At the r²SCAN level, MgAg5Bi2Se8 (P-42m) (intermediate pair) shows a shortest Mg–Mg distance of 6.117 Å.